DFT results

formula & space group & case & method & change of enthalpy from crystal to melt at 1150 K, by ab initio dynamics [kJ/mol] & change of volume from crystal to melt at 1150 K, by ab initio dynamics [%] & density of the melt at 1150 K, by ab initio dynamics [g/cm³] & mean diffusion coefficient of the melt's atoms at 1150 K, by ab initio dynamics [10⁻⁵ cm²/s] & density of states at the Fermi level of the melt at 1150 K, by ab initio dynamics [per eV and atom] & volume of the crystal at 1150 K, by ab initio dynamics [Å³ per atom] \\
\hline
SrPd$_2$In & Pnma & temperature: 1150, phases: both & r²SCAN & 56.4 & 3.7 & 6.92 & 0.9 & 0.43 & 24.03 \\